According to r2SCAN+rVV10 with HSE06 band edges, a F dopant on a Se site (F_Se) in AsSe2 in C2, no. 5 (4c (0.17, 0.79, 0.85)) (remark: further charges may be stable) has a zero-phonon energy for hole capture at a centre of charge -1 of 1.00 eV, an E_rel (h⁺ capture at q = -1) of 0.43 eV, a ⟨ħω⟩ (h⁺ capture, initial q = -1) of 14 meV, a lower bound on the Huang–Rhys factor S for hole capture in charge state -1 of 31.1, a classical hole capture barrier from the configuration coordinate diagram (initial charge -1) of 0.19 eV and a free-to-bound emission peak (radiative hole capture, initial q = -1) of 0.57 eV.
At the r2SCAN with HSE06 band edges level, Al on Zn's site in Mg2ZnN2 in I4/mmm shows a zero-phonon energy for hole capture at a centre of charge 0 of 0.89 eV and a classical hole capture barrier from the configuration coordinate diagram (initial charge 0) of 0.05 eV.
According to r2SCAN+rVV10 with HSE06 band edges, S on N's site in h-BN in P63/mmc (remark: The perfect crystal gains by a distortion that a defect or a carrier set off in another calculation, so it is probably unstable at 0 K, and these numbers are for the undistorted form) has a zero-phonon energy for hole capture at a centre of charge 0 of 3.93 eV, an E_rel (h⁺ capture at q = 0) of 0.55 eV, a ⟨ħω⟩ (h⁺ capture, initial q = 0) of 90 meV, a lower bound on the Huang–Rhys factor S for hole capture in charge state 0 of 6.1, a classical hole capture barrier from the configuration coordinate diagram (initial charge 0) of 5.24 eV and a free-to-bound emission peak (radiative hole capture, initial q = 0) of 3.39 eV.
At the r2SCAN with HSE06 band edges level, a Li dopant on a Sr site (Li_Sr) in SrGa2Ge2O8 in P21/c, no. 14 shows a zero-phonon line for electron capture in charge state 0 of 3.53 eV, a Franck–Condon shift for electron capture at charge 0 of 1.22 eV, an average phonon energy for electron capture in charge state 0 of 61 meV, a lower bound on the HR factor for electron capture at charge 0 of 20.0, a classical CC-diagram barrier to nonradiative electron trapping by a defect of charge 0 of 1.10 eV and a vertical emission energy for radiative electron capture by the 0 state of 2.32 eV.
According to r2SCAN with HSE06 band edges, an O self-interstitial (O_i) in SbO2F in Cc, no. 9 has a zero-phonon energy for hole capture at a centre of charge 0 of 1.65 eV, an E_rel (h⁺ capture at q = 0) of 0.95 eV, a classical hole capture barrier from the configuration coordinate diagram (initial charge 0) of 0.13 eV and a free-to-bound emission peak (radiative hole capture, initial q = 0) of 0.70 eV.
According to HSE06, a C self-interstitial (C_i) in 2H-SiC has a zero-phonon line for electron capture in charge state +1 of 1.73 eV, a Franck–Condon shift for electron capture at charge +1 of 0.50 eV, an average phonon energy for electron capture in charge state +1 of 112 meV, a lower bound on the HR factor for electron capture at charge +1 of 4.4, a classical CC-diagram barrier to nonradiative electron trapping by a defect of charge +1 of 0.76 eV and a vertical emission energy for radiative electron capture by the +1 state of 1.23 eV.
According to r2SCAN with HSE06 band edges, a S self-interstitial (S_i) in spinel ZnIn2S4 (remark: further charges may be stable) has a zero-phonon line for electron capture in charge state +2 of 1.49 eV and a classical CC-diagram barrier to nonradiative electron trapping by a defect of charge +2 of 0.00 eV.
According to r2SCAN with HSE06 band edges, a Si dopant on a P site (Si_P) in anti-bixbyite Mg3P2 (8a (0, 0, 0)) has a zero-phonon line for electron capture in charge state 0 of 1.24 eV, a Franck–Condon shift for electron capture at charge 0 of 0.37 eV, an average phonon energy for electron capture in charge state 0 of 38 meV and a vertical emission energy for radiative electron capture by the 0 state of 0.87 eV.
At the r2SCAN+rVV10 with HSE06 band edges level, a F-site vacancy (V_F) in TiF4 in Pnma, no. 62 (4c (0.3, 0.25, 0.42)) (remark: further charges may be stable) shows a zero-phonon energy for hole capture at a centre of charge 0 of 5.13 eV, an E_rel (h⁺ capture at q = 0) of 1.10 eV, a ⟨ħω⟩ (h⁺ capture, initial q = 0) of 79 meV, a classical hole capture barrier from the configuration coordinate diagram (initial charge 0) of 3.69 eV, a free-to-bound emission peak (radiative hole capture, initial q = 0) of 4.03 eV and a luminescence band width at 300 K for capture of a hole by the defect with charge 0 of 0.73 eV.
At the r2SCAN with HSE06 band edges level, a N dopant on an O site (N_O) in fluorite CeO2 shows a zero-phonon line for electron capture in charge state 0 of 2.06 eV, a Franck–Condon shift for electron capture at charge 0 of 0.58 eV, an average phonon energy for electron capture in charge state 0 of 43 meV, a lower bound on the HR factor for electron capture at charge 0 of 13.6, a classical CC-diagram barrier to nonradiative electron trapping by a defect of charge 0 of 0.94 eV and a vertical emission energy for radiative electron capture by the 0 state of 1.48 eV.
According to r2SCAN with HSE06 band edges, an Al dopant on a Zr site (Al_Zr) in Sr4Zr3TiO12 in P-1, no. 2 (site multiplicity 1, Wyckoff letter b, coordinates 0, 0, 0.5) (remark: further charges may be stable) has a zero-phonon line for electron capture in charge state 0 of 3.24 eV, a Franck–Condon shift for electron capture at charge 0 of 1.23 eV, an average phonon energy for electron capture in charge state 0 of 55 meV, a lower bound on the HR factor for electron capture at charge 0 of 22.4, a classical CC-diagram barrier to nonradiative electron trapping by a defect of charge 0 of 0.82 eV and a vertical emission energy for radiative electron capture by the 0 state of 2.01 eV.
According to r2SCAN with HSE06 band edges, an Al-site vacancy (V_Al) in GaAlO3 in R32, no. 155 has a zero-phonon line for electron capture in charge state -2 of 3.32 eV, a Franck–Condon shift for electron capture at charge -2 of 1.33 eV, an average phonon energy for electron capture in charge state -2 of 69 meV, a lower bound on the HR factor for electron capture at charge -2 of 19.4, a classical CC-diagram barrier to nonradiative electron trapping by a defect of charge -2 of 0.74 eV and a vertical emission energy for radiative electron capture by the -2 state of 1.98 eV.
At the r2SCAN with HSE06 band edges level, P on the Ga site (P_Ga) in Ga4AsP3 in P-43m, no. 215 shows a zero-phonon line for electron capture in charge state +2 of 1.07 eV, a Franck–Condon shift for electron capture at charge +2 of 0.27 eV, an average phonon energy for electron capture in charge state +2 of 32 meV, a lower bound on the HR factor for electron capture at charge +2 of 8.6, a classical CC-diagram barrier to nonradiative electron trapping by a defect of charge +2 of 0.58 eV and a vertical emission energy for radiative electron capture by the +2 state of 0.79 eV.
According to r2SCAN with HSE06 band edges, Pm on Cu's site in wurtzite-stannite Cu2ZnGeS4 in Pmn21 (remark: further charges may be stable) has a zero-phonon line for electron capture in charge state +1 of 0.92 eV, a Franck–Condon shift for electron capture at charge +1 of 0.62 eV, an average phonon energy for electron capture in charge state +1 of 15 meV, a lower bound on the HR factor for electron capture at charge +1 of 40.7 and a classical CC-diagram barrier to nonradiative electron trapping by a defect of charge +1 of 0.04 eV.
According to r2SCAN with HSE06 band edges, a Hf-site vacancy (V_Hf) in Hf3N4 in C2/m, no. 12 (2a (0, 0, 0)) has a zero-phonon line for electron capture in charge state +2 of 1.72 eV and a classical CC-diagram barrier to nonradiative electron trapping by a defect of charge +2 of 0.00 eV.
At the r2SCAN with HSE06 band edges level, an O dopant on an As site (O_As) in Be2GeSiAs4 in I-4, no. 82 shows a zero-phonon energy for hole capture at a centre of charge -1 of 0.66 eV, an E_rel (h⁺ capture at q = -1) of 0.33 eV, a ⟨ħω⟩ (h⁺ capture, initial q = -1) of 33 meV, a lower bound on the Huang–Rhys factor S for hole capture in charge state -1 of 10.0, a classical hole capture barrier from the configuration coordinate diagram (initial charge -1) of 0.08 eV and a free-to-bound emission peak (radiative hole capture, initial q = -1) of 0.33 eV.
At the r2SCAN with HSE06 band edges level, an Y self-interstitial (Y_i) in M-YTaO4 in C2/c, no. 15 shows a zero-phonon energy for hole capture at a centre of charge +2 of 3.71 eV, an E_rel (h⁺ capture at q = +2) of 0.62 eV, a ⟨ħω⟩ (h⁺ capture, initial q = +2) of 62 meV, a lower bound on the Huang–Rhys factor S for hole capture in charge state +2 of 10.0, a classical hole capture barrier from the configuration coordinate diagram (initial charge +2) of 3.86 eV and a free-to-bound emission peak (radiative hole capture, initial q = +2) of 3.09 eV.
At the r2SCAN with HSE06 band edges level, a N dopant on an O site (N_O) in rhombohedral LaGaO3 shows a zero-phonon line for electron capture in charge state 0 of 3.52 eV, a Franck–Condon shift for electron capture at charge 0 of 0.96 eV, an average phonon energy for electron capture in charge state 0 of 52 meV, a lower bound on the HR factor for electron capture at charge 0 of 18.7 and a vertical emission energy for radiative electron capture by the 0 state of 2.56 eV.
At the r2SCAN with HSE06 band edges level, Cl on S's site in CaB4S7 in Pmn21 (site 4b at 0.12 0.33 0.47) shows a zero-phonon energy for hole capture at a centre of charge 0 of 2.69 eV, an E_rel (h⁺ capture at q = 0) of 1.10 eV, a ⟨ħω⟩ (h⁺ capture, initial q = 0) of 44 meV, a lower bound on the Huang–Rhys factor S for hole capture in charge state 0 of 24.8, a classical hole capture barrier from the configuration coordinate diagram (initial charge 0) of 0.58 eV and a free-to-bound emission peak (radiative hole capture, initial q = 0) of 1.59 eV.
According to r2SCAN with HSE06 band edges, a Mn dopant on a Pt site (Mn_Pt) in PtF4 in Fdd2, no. 43 has a zero-phonon energy for hole capture at a centre of charge -1 of 2.86 eV, an E_rel (h⁺ capture at q = -1) of 0.51 eV, a ⟨ħω⟩ (h⁺ capture, initial q = -1) of 51 meV and a free-to-bound emission peak (radiative hole capture, initial q = -1) of 2.35 eV.
According to r2SCAN with HSE06 band edges, a Se-site vacancy (V_Se) in AgGaSeS in I212121, no. 24 has a zero-phonon energy for hole capture at a centre of charge -1 of 1.44 eV, an E_rel (h⁺ capture at q = -1) of 0.25 eV, a ⟨ħω⟩ (h⁺ capture, initial q = -1) of 25 meV, a classical hole capture barrier from the configuration coordinate diagram (initial charge -1) of 1.45 eV, a free-to-bound emission peak (radiative hole capture, initial q = -1) of 1.20 eV and a luminescence band width at 300 K for capture of a hole by the defect with charge -1 of 0.28 eV.
At the r2SCAN+rVV10 with HSE06 band edges level, S vacancy in 1T-PtS2 in P-3m1 shows a zero-phonon energy for hole capture at a centre of charge -1 of 0.82 eV, an E_rel (h⁺ capture at q = -1) of 0.16 eV, a ⟨ħω⟩ (h⁺ capture, initial q = -1) of 30 meV, a lower bound on the Huang–Rhys factor S for hole capture in charge state -1 of 5.2, a classical hole capture barrier from the configuration coordinate diagram (initial charge -1) of 0.70 eV and a free-to-bound emission peak (radiative hole capture, initial q = -1) of 0.66 eV.
According to r2SCAN with HSE06 band edges, a K dopant on a Ba site (K_Ba) in BaCO3 in Pmmn, no. 59 (remark: further charges may be stable) has a zero-phonon line for electron capture in charge state 0 of 5.21 eV, a Franck–Condon shift for electron capture at charge 0 of 1.22 eV, an average phonon energy for electron capture in charge state 0 of 82 meV, a classical CC-diagram barrier to nonradiative electron trapping by a defect of charge 0 of 3.25 eV, a vertical emission energy for radiative electron capture by the 0 state of 3.99 eV and an emission FWHM at 300 K for electron capture in charge state 0 of 0.78 eV.
At the r2SCAN with HSE06 band edges level, a Mo self-interstitial (Mo_i) in BaMo4O8(PO4)2 in I-42m, no. 121 (remark: further charges may be stable) shows a zero-phonon energy for hole capture at a centre of charge -2 of 2.68 eV, an E_rel (h⁺ capture at q = -2) of 0.99 eV, a ⟨ħω⟩ (h⁺ capture, initial q = -2) of 54 meV, a classical hole capture barrier from the configuration coordinate diagram (initial charge -2) of 0.72 eV, a free-to-bound emission peak (radiative hole capture, initial q = -2) of 1.69 eV and a luminescence band width at 300 K for capture of a hole by the defect with charge -2 of 0.62 eV.